Y7ZrW4N16 [P-1, #2] was studied in r²SCAN, where its net moment per formula unit equals 0.00 μB.
Within r²SCAN, Ta2C [Pnnm, #58] is found to have a net moment per formula unit of 0.00 μB.
Within r2SCAN+rVV10, Sn2NbSiS6 [P-1, #2] (remark: the magnetic order is undecided) is found to have a net moment per formula unit of 0.13 μB.
In2SbAs [P-4m2] was studied in r²SCAN, where its net moment per formula unit equals 0.00 μB.
MgAu2O4 [P2_1/c, #14] was studied in r²SCAN, where its net moment per formula unit equals 0.00 μB.
Fe3GeN [Cmcm, #63] was studied in PBEsol (remark: other calculations of this phase find no net moment), where its net moment per formula unit equals 3.77 μB.
Mn3Se4 [Fd-3m, #227] was studied in PBEsol+SOC, where its net moment per formula unit equals 3.11 μB.
Within r2SCAN+rVV10, NaCaLa2Sb3 [Cc, #9] is found to have a net moment per formula unit of 0.00 μB.